Calculated properties

According to r2SCAN, rock salt SrS has a conventional cell volume (Z = 4) of 221.1 Å³.

At the LDA level, CoMoF6 (R-3) (remark: not the ground state; doubtful: it relaxed to a cell whose proportions differ from the given one's by over 8%) shows a volume of the conventional unit cell (hexagonal axes) of 268.4 Å³ and a number of formula units Z of 3.

At the r2SCAN level, TiGeO4 (Cmmm) shows a volume of the conventional unit cell of 119.1 Å³ and a number of formula units Z of 2.

At the vdW-DF3-opt1 level, NiS2 (P-3m1) shows a unit cell volume (Z = 1) of 44.46 Å³.

At the PBEsol level, YLiTi2O6 (Pmn21) shows a cell volume of 212.5 Å³ and a number of formula units Z of 2.

According to TPSS, Na2ClBr (P4/mmm) has a conventional cell volume of 101.3 Å³ and a number of formula units Z of 1.

At the HSE06+D3(BJ) level, TiAs2O6H2 (P-3) shows a conventional cell volume of 128.6 Å³ and a number of atoms in the cell of 11.

At the r2SCAN level, ZnRhF7 (Imma) shows a volume of the conventional unit cell of 523.4 Å³ and a number of formula units Z of 4.

According to PBE, Hf2TiN2 (P2/m) has a volume of the conventional unit cell of 130.3 Å³ and a number of atoms in the cell of 10.

According to r2SCAN, NaIn(PO4)F (C2/c) has a conventional cell volume of 402.6 Å³, a number of formula units Z of 4 and a volume per atom of 12.58 Å³.

According to PBEsol, In4NSb3 (Pmm2) has a volume of the conventional unit cell of 228.4 Å³ and a number of formula units Z of 1.

At the r2SCAN level, Hg2SeTe (I-42d) shows a unit-cell volume (16 atoms) of 520.4 Å³.

At the LDA level, A15 Nb3Bi shows a unit cell volume (Z = 2) of 148.4 Å³.

According to r2SCAN+U, U(PO4)Cl (Cmcm) has a conventional cell volume (28 atoms) of 435.7 Å³.

According to MACE-MPA-0 (machine-learned potential), Ta4NbMoC2N4 (P3m1) has a unit cell volume of 131.3 Å³ and a number of formula units Z of 1.

According to PBE0, MnSc14HfO24 (P-1) has a volume of the conventional unit cell of 477.6 Å³ and a number of formula units Z of 1.

According to r2SCAN, WSi (P213) has a unit-cell volume of 114.8 Å³ and a number of atoms in the cell of 8.

At the optB88-vdW level, Zr5Ge3 (P63/mcm) shows a conventional cell volume of 318.2 Å³, a number of atoms in the cell of 16 and a volume per atom of 19.89 Å³.

At the PET-MAD-S 1.6 (machine-learned potential) level, Zr3Ir2AgAl3 (P-62m) shows a cell volume V (9 atoms) of 158.6 Å³.

According to r2SCAN, Rb2Te3 (Cmc21) has a conventional cell volume (Z = 4) of 844.0 Å³ and a volume per atom of 42.20 Å³.

At the r2SCAN level, Mn2Au4Pd3 (C2/m) (remark: not the ground state) shows a volume of the unit cell (18 atoms) of 289.2 Å³.

According to rigid-ion Morse (force field), Ca2ZnO3 (Immm) has a volume of the conventional unit cell of 146.2 Å³, a number of formula units Z of 2 and a volume per atom of 12.18 Å³.

At the HSE06 level, HfZrNiS4 (Cm) shows a volume of the conventional unit cell (Z = 2) of 268.2 Å³ and a volume per atom of 19.16 Å³.

According to r2SCAN+rVV10, Na2AgGaBi2 (P3m1) has a cell volume of 152.5 Å³ and a number of formula units Z of 1.